With r2SCAN, we obtain for the SrRu2Al2B (0 0 1) surface in P4/mmm a work function φ of 2.38 eV.
With r2SCAN + spin-orbit coupling, we obtain for C11H17NO2 in P21 a valence-band spin splitting of 0.00 meV and a SOC-induced conduction-band spin splitting of 0.00 meV.
Calculations on Y2NiRh in P21/m with r2SCAN yield a D(EF) of 0.59 per eV per atom.
Calculations on InAsSe in Pnma with vdW-DF-cx yield a calculated direct gap Eg^dir of 0.56 eV.
Calculations on Cs5As2Br12 in R-3m with r2SCAN+rVV10 yield a square root of the per-axis mean-square displacement (MSD) of Cs at 0 K of 0.053 Å, a square root of the per-axis mean-square displacement (MSD) of As at 0 K of 0.046 Å and a square root of the per-axis mean-square displacement (MSD) of Br at 0 K of 0.055 Å.
Calculations on V4Cr in R-3m with r2SCAN yield a CIE L* of 79, a CIELAB a* of -1, a CIELAB yellow-blue coordinate b* of 0.00 and a C*ab of 1.
Calculations on Cd2LaAuTe4 in P2/m with PET-OMat-S (machine-learned potential) yield a ΔHf of -0.56 eV/atom.
With r2SCAN, we obtain for NbCo6Ga5 in Cmmm an electric field gradient Vzz at Nb of 1.23 ×10²¹ V/m², a η of the EFG at Nb of 0.55, a Nb quadrupolar coupling constant CQ (absolute value) of 9.55 MHz and a maximum niobium nuclear quadrupole resonance (NQR) frequency of 1.55 MHz.
Calculations on a film of Pd(001) on Nb2O5(100) with r2SCAN+rVV10 (remark: this method failed a lab check: a work of adhesion's change between two substrates) yield an ideal work of separation (W_sep) of 1.21 J m⁻², a W_adh (upper limit 2 × metal surface energy) of 1.21 J m⁻² and a wetting angle θ of 115 degrees.
Calculations on Im-3m W(110) on P-62m Pd2Si(10-10) with r2SCAN+rVV10 yield a separation work of 4.36 J m⁻² and a closest atomic contact across the interface of 2.45 Å.
Calculations on C6H16Cl2GeP2 in C2/c with r2SCAN+rVV10 yield a per-atom electron population of the occupied Ge(4s) states of 1.8, a centroid of the occupied Ge 4s PDOS (E_VBM = 0) of -5.63 eV, a per-atom electron population of the occupied Ge(4p) states of 2.1, a per-atom electron population of the occupied C(2p) states of 3.5, a per-atom electron population of the occupied P(3p) states of 2.8 and a per-atom electron population of the occupied H(1s) states of 0.6.
With r2SCAN, we obtain for RaGaSiH in P3m1 a shortest Ga–H distance of 1.72 Å, a shortest Ga–Si distance of 2.54 Å and a shortest Ra–H distance of 2.62 Å.
Calculations on a neutral O vacancy in CaB5O7F3 in Cmc21 (under oxygen-rich conditions) with r2SCAN yield a ΔEf of 5.85 eV.
With PET-OMAD-S+D3(BJ) (machine-learned potential), we obtain for SnHg3S4 in P-43m (+2% biaxial (001) strain at constant perpendicular cell length) a strain energy Es of 6.670 meV/atom and a mean in-plane stress (negative in compression) of 2.013 GPa.
With r2SCAN+U, we obtain for low-temperature 4H-SrMnO3 a per-atom electron population of the occupied Mn(3d) states of 4.8, a centroid of the occupied Mn 3d PDOS (E_VBM = 0) of -3.84 eV, a per-atom electron population of the occupied O(2p) states of 5.1 and a centroid of the occupied O 2p PDOS (E_VBM = 0) of -2.38 eV.
Calculations on YSeO3F in P21/m (uniaxial strain ∥ [100]: -0.75%) with PBEsol yield a wavenumber of the lowest-lying optical phonon at the Brillouin zone centre (negative if imaginary) of 49.90 cm^-1, an orientationally averaged electronic relative permittivity εr,∞ of 3.038 and a static refractive index n(0) averaged over directions of 1.743.